Computed values

[DFT-r2SCAN] MnZrS3 (P21/m), at 300 K: lattice thermal conductivity (a) = 2.8 W/(m K), lattice thermal conductivity (b) = 4.9 W/(m K), lattice thermal conductivity (c) = 4.2 W/(m K)
[r2SCAN+rVV10] monoclinic Zn2SnSiN4 (P2_1/c): density = 5.76 g/cm³, energy above competing phases = 59 meV/atom, cohesive energy = 4.38 eV/atom
[DFT-r2SCAN] monoclinic Sc8Co2Al (C2/m): nearest neighbours (Sc–Co) = 2.50 Å, nearest neighbours (Sc–Al) = 3.04 Å
[r2SCAN + SOC] tetragonal YBiO4 (I4_1/a) (remark: The undoped crystal's own electrons and holes change the coefficient by 10 μV/K or more up to 10¹⁸ per cm³ at 900 K, and the second set's often at heavier doping and lower temperature too. Those values hang on the gap, and on giving electrons and holes the same relaxation time. r2SCAN usually makes a gap too narrow. HSE06 gives these bands a gap of 2.52 eV): undoped Seebeck coefficient (900 K) = -673 μV/K
[r2SCAN with HSE06 band edges] BaWTeO5F2 (P21/c), O on F's site, site 4e at 0.42 0.03 0.6: transition level above valence band (+1/0) = 1.34 eV, transition level below conduction band (+1/0) = 3.20 eV, transition level above valence band (0/-1) = 1.36 eV, transition level below conduction band (0/-1) = 3.18 eV
[r2SCAN+rVV10] rhombohedral Tl2ICl (R3m): nearest neighbours (Tl–Cl) = 3.18 Å, nearest neighbours (Tl–I) = 3.46 Å
[r2SCAN + SOC] monoclinic Ag2PdP2O7 (C2/c): valence spin splitting = 0.00 meV, valence spin splitting coefficient α = 0.00 eV Å, conduction spin splitting = 0.00 meV, conduction spin splitting coefficient α = 0.00 eV Å
[HSE06 + SOC] Ca2Ir2Si (C2/c): undoped Seebeck coefficient with scattering by density of states (300 K) = -8 μV/K, undoped Seebeck coefficient with scattering by density of states (600 K) = -5 μV/K, undoped Seebeck coefficient with scattering by density of states (900 K) = -1 μV/K
[DFT-HSE06] hexagonal RbClF2 (P6_3/mmc): calculated least direct gap = 5.31 eV, calculated band gap with spin-orbit coupling = 5.27 eV
[DFT-HSE06] tetragonal Ni8In2Se (P4/mmm): calculated band gap = 0.00 eV
[r2SCAN and r2SCAN+rVV10] HfSnS4 (P2/m): static dielectric constant = 23.9
[DFT-HSE06] orthorhombic Sr3In2P4 (Pnnm), (010) surface plane, Sr-terminated, with P beneath, from the bulk band edges: surface electron affinity = 1.78 eV